DFT results

| Compound | Space group | System | Functional | Remark | Result |
|---|---|---|---|---|---|
| MgCoIn4 | I4/mcm | - | r2SCAN meta-GGA | - | logarithmic derivative of the magnetic moment with respect to volume 2.93; inverse volume compressibility 55.9 GPa |
| BaAsF5 | Pbcm | - | r2SCAN meta-GGA | - | elastic tensor component C44 27.7 GPa; elastic tensor component C55 24.6 GPa; elastic tensor component C66 8.9 GPa |
| Sr2Ni(SeO3)2Cl2 | P21/c | - | r2SCAN+U | - | average volume of strontium atoms by Bader partitioning 17.3 Å³; average volume of nickel atoms by Bader partitioning 9.4 Å³; average volume of selenium atoms by Bader partitioning 14.8 Å³; average volume of chlorine atoms by Bader partitioning 26.9 Å³; average volume of oxygen atoms by Bader partitioning 13.9 Å³ |
| Ruddlesden–Popper Sr3V2O7 | I4/mmm | - | r2SCAN meta-GGA | - | total magnetic moment per atom 0.17 μB/atom |
| V(110) coating on SnO2(100) | - | - | r2SCAN+rVV10 | the interface didn't stay intact | interfacial separation 1.13 Å |
| CsBa2Cr2F11 | I4/mmm | (001) facet, terminated by CsF over Cr, from the bulk band edges | HSE06 hybrid DFT | - | E_vac − E_CBM 1.04 eV |
| Ag3CoPd3O8 | C2/m | - | HSE06 hybrid DFT | - | computed band gap 0.00 eV |
| LiSnAs | R-3m | -2% biaxial strain in the (10-10) plane | DFT (PBEsol) | - | strain-induced change in total energy 4.553 meV/atom; mean in-plane stress σ∥ (positive = tensile) -1.740 GPa |
| LaNiPdAl | P-3m1 | - | r2SCAN meta-GGA | - | absorption cross section per particle volume (C_abs/V) for a small sphere immersed in water, 400 to 700 nm 20 μm²/μm³; absorption cross section per particle volume (C_abs/V) for a small sphere immersed in water, 700 to 1350 nm 6.7 μm²/μm³ |
| ordered MgSe0.5Te0.5 | R3m | (0001) plane strained biaxially by -3.6%, remaining dimensions unchanged | HSE12 | - | computed minimum direct energy gap 2.927 eV; strain-induced change in total energy 25.98 meV/atom; mean in-plane stress σ∥ (positive = tensile) -4.153 GPa |
| Al2GeSe | I-42d | B substituting for Ge, optimal growth conditions for forming the defect | r2SCAN with HSE06 band edges | - | E_f(q = 0, EF = E_VBM) 1.80 eV; E_f(q = -1, EF = E_VBM) 1.85 eV |
| SrBOF3 | P21/c | - | r2SCAN meta-GGA | - | absolute value of eQV_zz/h at the boron nucleus 1.08 MHz; highest ν_NQR(B) 0.595 MHz; electric field gradient Vzz at O 9.01 ×10²¹ V/m²; ηQ(O) 0.56; absolute value of eQV_zz/h at the oxygen nucleus 5.58 MHz; highest ν_NQR(O) 1.59 MHz |
| Tl2C2O4 | P2_1/c | hole carriers | r2SCAN + SOC | - | Seebeck coefficient at 300 K and a carrier concentration of 1e+18 cm⁻³ 660 μV K⁻¹; Seebeck coefficient at 300 K and a carrier concentration of 1e+19 cm⁻³ 462 μV K⁻¹; Seebeck coefficient at 300 K and a carrier concentration of 1e+20 cm⁻³ 274 μV K⁻¹; Seebeck coefficient at 300 K and a carrier concentration of 1e+21 cm⁻³ 122 μV K⁻¹ |
| CsCl-type NdZn(110)/TiO2(101) [I4_1/amd] stack | - | - | r2SCAN+rVV10 | - | shortest film–substrate distance 2.23 Å; interface dipole potential step ΔV -1.57 eV |
| Ba2MgGa2P4 | C2/m | C substituting for P, Wyck. 4i, x/a = 0.21, y/b = 0, z/c = 0.18 | DD-RSH-CAM | - | trap level Et − Ev (−1/+1) 0.58 eV; trap depth Ec − Et (−1/+1) 0.39 eV |
| melilite-type Ba2MgSi2O7 | - | - | r2SCAN meta-GGA | - | maximum Pockels coefficient r_max 0.37 pm/V; largest product of the cubed refractive index and the Pockels coefficient 1.76 pm/V; highest n³r normalized by the relative permittivity in the field direction 0.22 pm/V |